- MnRhO2(SeO3) [Pmma]: r2SCAN+U+rVV10 unit cell volume 209.6 Å³, number of formula units Z 2
- Sr2Zn3CdGe2Si2 [C2]: SOGGA unit cell volume 395.1 Å³, number of formula units Z 2
- In3PSb2 [P3m1]: HISS+SOC unit cell volume 186.8 Å³, number of atoms in the cell 6
- Cd2OS [I-42d]: r2SCAN unit cell volume (16 atoms) 327.2 Å³, volume per atom 20.45 Å³
- Mn2GeBr6 [P-31c]: rev-vdW-DF2 unit cell volume (Z = 2) 492.5 Å³
- ZnPd2In [Fm-3m]: rMS-RPBEl unit cell volume (Z = 4) 253.3 Å³
- KScV2F10 [Pmma]: PBE+U unit cell volume 383.6 Å³, number of atoms in the cell 28
- Cu2CoSbO5 [C2]: r2SCAN+U+rVV10 unit cell volume 1229 Å³, number of formula units Z 12, volume per atom 11.38 Å³
- V2RuB2 [P4/mbm]: r2SCAN unit cell volume (Z = 2) 99.40 Å³, volume per atom 9.940 Å³
- KCa2BiO5 [Immm]: PBEsol unit cell volume 276.3 Å³, number of formula units Z 2, volume per atom 15.35 Å³
- KLiBe2Sb2 [P-3m1]: MS0 unit cell volume 133.9 Å³, number of atoms in the cell 6
- Rb4La3PaTe8 [R-3m]: r2SCAN+rVV10 unit cell volume (hexagonal axes, Z = 3) 1913 Å³
- Ta2PdNi3Al2 [P3m1]: PET-OMat-S (machine-learned potential) unit cell volume (Z = 1) 114.1 Å³
- K2CuVS4 [Fddd]: r2SCAN unit cell volume (64 atoms) 1588 Å³, volume per atom 24.81 Å³
- Nb2FeCoSnSb [R3m]: r2SCAN+rVV10 unit cell volume (hexagonal axes, Z = 3) 309.8 Å³
- GeSiCSn [P3m1]: rev-vdW-DF2 unit cell volume 231.2 Å³, number of atoms in the cell 12
- Si22BAsO48 [C2]: r2SCAN unit cell volume 1780 Å³, number of formula units Z 2
- ZrCoGe [P4/nmm]: r2SCAN unit cell volume (Z = 2) 95.64 Å³
- LaInS2 [R-3m]: vdW-DF3-opt2 unit cell volume (hexagonal axes, Z = 3) 402.4 Å³
- K3In2As3 [Cmce]: r2SCAN+rVV10 unit cell volume 1973 Å³, number of formula units Z 8
- BaSr3H4As4 [Imm2]: LDA unit cell volume 548.2 Å³, number of atoms in the cell 24, volume per atom 22.84 Å³
- HgAs2 [Pna21]: HSE06 unit cell volume 329.6 Å³, number of formula units Z 4
- Hg2AuCu [P4/mmm]: HSE06 unit cell volume 72.90 Å³, number of atoms in the cell 4
- Ba2Ag2Se3 [C2/m]: r2SCAN+rVV10 unit cell volume 784.8 Å³, number of formula units Z 4